* (110)-oriented BiAg2SbSe4 surface (space group Imma, No. 74), 14.3 Å thin film: PET-MAD-S 1.6 (machine-learned potential) surface energy 0.26 J m⁻²